First-principles data

Within PBEsol+SOC, MnPd10 in C2/m is found to have a total magnetic moment per formula unit of 4.99 μB.

Within r²SCAN+rVV10, CsAu2PS4 in I222 is found to have a total magnetic moment per formula unit of 0.00 μB.

Within r²SCAN+U, LaRu3V2O14 (lanthanum ruthenium vanadium oxide) in C2, #5 (remark: the magnetic order is undecided) is found to have a total magnetic moment per formula unit of 0.00 μB.

RbIClF in Cm, #8 was studied in r²SCAN+rVV10, where its total magnetic moment per formula unit equals 0.00 μB.

LaTa2N4 in Cmcm was studied in r2SCAN, where its total magnetic moment per formula unit equals 0.00 μB.

BTeO3F in R3, #146 was studied in r²SCAN+rVV10, where its total magnetic moment per formula unit equals 0.00 μB.

Co4InZn in P-6m2 was studied in LDA (remark: another spin order may be lower), where its total magnetic moment per formula unit equals 4.05 μB.

Within r²SCAN+rVV10, K2Ge2O3 in R-3m, #166 is found to have a total magnetic moment per formula unit of 0.00 μB.

Within r²SCAN+rVV10, VSnAs2 (vanadium tin arsenide) in P-1, #2 is found to have a total magnetic moment per formula unit of 0.00 μB.

Mn3Ir5Al4 intermetallic in P4mm, #99 was studied in r2SCAN, where its total magnetic moment per formula unit equals 0.00 μB.

Within PBEsol, LuVF6 in Fm-3m (remark: another spin order may be lower) is found to have a total magnetic moment per formula unit of 2.0 μB.

Mg2CdO3 (magnesium cadmium oxide) in Cmc21, #36 was studied in HSE06, where its total magnetic moment per formula unit equals 0.00 μB.

Within WC, RbVCl3 in P63/mmc (remark: not the ground state) is found to have a total magnetic moment per formula unit of 2.2 μB.

ScMn6Ge6 in P6/mmm was studied in PBEsol (remark: other calculations of this phase find no net moment), where its total magnetic moment per formula unit equals 11.58 μB.

Ta9TlGaTe4 (tantalum thallium gallium telluride) in P4/mmm, #123 was studied in r2SCAN, where its total magnetic moment per formula unit equals 0.00 μB.

Within r²SCAN+rVV10, Ba3Th3Cu6Sb8 (barium thorium copper antimonide) in R3, #146 is found to have a total magnetic moment per formula unit of 0.00 μB.

Within r2SCAN, KBa3Hf2Nb2O12 in P-4m2 is found to have a total magnetic moment per formula unit of 0.00 μB.

KTi3O6 in P21/m was studied in r2SCAN (remark: another spin order may be lower), where its total magnetic moment per formula unit equals 1.0 μB.

Within r2SCAN, YScSe3 (yttrium scandium selenide) in R3c, #161 is found to have a total magnetic moment per formula unit of 0.00 μB.

B2 PdBe in Pm-3m was studied in r2SCAN, where its total magnetic moment per formula unit equals 0.00 μB.

Hf3Nb6C8 (hafnium niobium carbide) in P-31m, #162 was studied in r2SCAN, where its total magnetic moment per formula unit equals 0.00 μB.

SrAl2Si2C4 in P4/m, #83 was studied in r²SCANh, where its total magnetic moment per formula unit equals 0.00 μB.

Gd2UO5 (gadolinium uranium oxide) in R-3m, #166 was studied in r2SCAN, where its total magnetic moment per formula unit equals 12.0 μB.

Within optB86b-vdW, IrBr2F2 in Cmmm, #65 is found to have a total magnetic moment per formula unit of 0.00 μB.